Calculations on hexagonal GaTe (P63/mmc) with r2SCAN meta-GGA yield a r2SCAN-calculated ε<sub>inf</sub> of 8.43. As measured, GaTe (C2/m) has an electronic permittivity of 6.2.